First-principles data

Within r2SCAN, orthorhombic AgGaSeS [I2<sub>1</sub>2<sub>1</sub>2<sub>1</sub>, orthorhombic] is found to have a cell volume V of 368.9 Å³ and a number of formula units Z of 4.